Crystal & Space group & Method & Sommerfeld constant [mJ/(mol K²)] \\
\hline
Nb$_2$Al$_3$ & Cmcm, No. 63 & PBEsol+DMFT & 8.115 \\